First-principles data

* FeCoNiO4 (Imma, No. 74): r2SCAN+U density 5.73 g/cm³, energy above competing phases 9 meV/atom
* TiO (Pm-3m, No. 221): r2SCAN meta-GGA density 4.76 g/cm³, energy above competing phases 144 meV/atom, cohesive energy 6.42 eV/atom, states at Fermi level 0.57 per eV per atom [observed: TiO (cubic, Fm-3m): density = 4.93 g/cm³; TiO (phase not stated): cohesive energy = 6.44 eV per atom]
* LiCoAsO4 (C2): r2SCAN+U density 4.89 g/cm³, energy above competing phases 25 meV/atom
* AuTe2I (Pmma, No. 51): r2SCAN+rVV10 density 7.76 g/cm³, energy above competing phases -21 meV/atom, cohesive energy 2.69 eV/atom, states at Fermi level 0.08 per eV per atom
* Pt2Li (P6_3/mmc, No. 194): DFT (PBE) density 15.00 g/cm³, energy above competing phases 110 meV/atom, cohesive energy 4.60 eV/atom, states at Fermi level 0.63 per eV per atom
* Ga2CoGd (Cmmm, No. 65): r2SCAN meta-GGA density 8.10 g/cm³, energy above competing phases 50 meV/atom, cohesive energy 4.11 eV/atom, states at Fermi level 0.56 per eV per atom
* Be2GeO4 (R-3, No. 148): r2SCAN meta-GGA density 3.89 g/cm³, energy above competing phases -14 meV/atom, cohesive energy 5.76 eV/atom [observed: density = 3.868 g/cm³ (R-3)]
* TaO (Pm-3m, No. 221): r2SCAN meta-GGA density 13.17 g/cm³, energy above competing phases 23 meV/atom, cohesive energy 7.56 eV/atom, states at Fermi level 0.27 per eV per atom
* SnMnNa2 (P6/mmm, No. 191): r2SCAN meta-GGA density 2.55 g/cm³, energy above competing phases 320 meV/atom, cohesive energy 2.03 eV/atom
* HfC2N4 (Pbcn, No. 60): r2SCAN meta-GGA density 3.80 g/cm³, energy above competing phases 25 meV/atom, cohesive energy 6.45 eV/atom
* KInTe2 (I-4m2): r2SCAN+rVV10 density 4.74 g/cm³, energy above competing phases 63 meV/atom, cohesive energy 2.96 eV/atom
* Pb5Fe2O7Cl2 (I4/mmm): r2SCAN+U+rVV10 density 8.15 g/cm³, energy above competing phases 42 meV/atom
* BiErO3 (R3c, No. 161): r2SCAN meta-GGA density 9.10 g/cm³, energy above competing phases 43 meV/atom
* TiN, [001] axis strained uniaxially by +1.2%: DFT (PBEsol) density 5.486 g/cm³, mean distance to the nearest neighbour 2.098 Å, shortest distance from Ti to its first shell of neighbours 2.098 Å, longest distance from Ti to its first shell of neighbours 2.127 Å, mean transverse strain -0.174 % [observed: unstrained TiN (Fm-3m): density = 5.43 g/cm³ (theoretical (fully dense) value)]
* CsLaZnTe3 (Cmcm): DFT (PBE) density 4.91 g/cm³, energy above competing phases -10 meV/atom, cohesive energy 3.38 eV/atom [observed: density = 5.248 g/cm³ (orthorhombic, 153 K, calculated from X-ray cell)]
* SnTlLiO4 (Imma, No. 74): r2SCAN meta-GGA density 6.89 g/cm³, energy above competing phases 53 meV/atom, cohesive energy 4.12 eV/atom
* β-HfMo2O8 (C2/c): r2SCAN meta-GGA density 5.83 g/cm³, energy above competing phases -6 meV/atom, cohesive energy 6.22 eV/atom
* HgCsBr3 (Pm-3m, No. 221): r2SCAN meta-GGA density 5.42 g/cm³, energy above competing phases 27 meV/atom, cohesive energy 2.20 eV/atom, states at Fermi level 0.14 per eV per atom
* SrPtH3 (I4/mcm): r2SCAN meta-GGA density 8.07 g/cm³, energy above competing phases 39 meV/atom, cohesive energy 3.53 eV/atom, states at Fermi level 0.11 per eV per atom
* Re2FeMnO8 (Cm, No. 8): r2SCAN+U density 7.68 g/cm³, energy above competing phases 19 meV/atom
* Ba2BC3N3 (R3m, No. 160): DFT (PBEsol) density 3.74 g/cm³
* Zn3CoHf4 (Im-3m, No. 229): r2SCAN meta-GGA density 11.63 g/cm³, energy above competing phases 38 meV/atom, cohesive energy 4.57 eV/atom, states at Fermi level 0.59 per eV per atom
* CuCeCsSe3 (Cmcm, No. 63): r2SCAN meta-GGA density 5.27 g/cm³, cohesive energy 4.20 eV/atom
* CrP3 (Pnma, No. 62), NM calculation: r2SCAN meta-GGA density 4.16 g/cm³, cohesive energy 3.66 eV/atom, states at Fermi level 0.608 per eV per atom